Compound  Space group  Method  Result
monoclinic Mg2SnGeO6  Cm  rigid-ion Morse (force field)  volume of the unit cell 238.1 Å³; number of formula units Z 2
fluorite-type strontium difluoride  -  revTPSS  volume of the conventional unit cell (Z = 4) 196.7 Å³
orthorhombic Ag4Zn2Ga  Cmmm  DFT-r2SCAN  volume of the conventional unit cell (14 atoms) 238.6 Å³
fcc elemental ruthenium  -  DFT-PBE  conventional cell volume (4 atoms) 55.84 Å³
Co7Sn  Fm-3m  OFR2  cell volume 369.2 Å³; number of formula units Z 4
cubic Ca3AuN  Pm-3m  optB86b-vdW  unit-cell volume 109.7 Å³; number of atoms in the cell 5
NiSi2  Fm-3m  DFT-PBEsol  volume of the unit cell (12 atoms) 157.5 Å³
CaPt2  P63/mmc  DFT-r2SCAN  unit-cell volume (Z = 4) 224.9 Å³; volume per atom 18.74 Å³
trigonal Na2Mn6AgO12  P-3  PBE+U  volume of the conventional unit cell 225.1 Å³; number of atoms in the cell 21; volume per atom 10.72 Å³
La2CoSiO6  P4/mmm  DFT-PBEsol  cell volume V (Z = 1) 107.2 Å³; volume per atom 10.72 Å³
monoclinic KNdCuO3  C2/m  DFT-r2SCAN  conventional cell volume 359.3 Å³; number of formula units Z 4
hexagonal Sc6RuP2  P-62m  MACE-MPA-0 (machine-learned potential)  conventional cell volume (9 atoms) 172.8 Å³
MgAg2SnTe4  I-4  DFT-HSE06  unit cell volume (Z = 2) 539.3 Å³
orthorhombic V2Ru2Ga  Cmcm  DFT-r2SCAN  volume of the unit cell 267.6 Å³; number of formula units Z 4
SnGeSi4  Imm2  DFT (LDA)  volume of the unit cell 264.9 Å³; number of formula units Z 2; volume per atom 22.07 Å³
rhombohedral Nb8C5  R-3m  SevenNet-l3i5 (machine-learned potential)  unit-cell volume (hexagonal axes, Z = 3) 531.5 Å³; volume per atom 13.63 Å³